Computed values

[DFT (r2SCAN)] tetragonal AlRu₅V₂B₂ (P4/mbm, no. 127): Néel temperature = 53 K, mean-field critical temperature = 132 K, bandwidth of the spin-wave dispersion = 191 meV
[DFT (r2SCAN)] tetragonal InAu₅Pd₂Ca₂ (P4/mbm, no. 127): mean Bader charge on calcium atoms = 1.45 e, mean Bader charge on palladium atoms = -0.34 e, mean Bader charge on gold atoms = -0.57 e, mean Bader charge on indium atoms = 0.63 e
[DFT (r2SCAN)] monoclinic K₃PrP₂O₈ (P2₁/m, no. 11): percentage lattice strain Δa/a at 1% volume dilatation = 0.43, Δb/b (%) per 1% ΔV/V = 0.37, relative change in cell parameter c (%) for a relative volume change of 1% = 0.21
[DFT (r2SCAN)] orthorhombic Ga₂AgPt (Pmc2₁, no. 26): isotropic shear modulus μ (Hill approximation) = 40.73 GPa, VRH Young's modulus = 108.6 GPa, Poisson's ratio (Voigt–Reuss–Hill average) = 0.333, polycrystalline longitudinal elastic wave velocity vl = 3.853 km s⁻¹, speed of sound (shear waves, polycrystal) = 1.927 km s⁻¹, θD from elastic constants = 251.6 K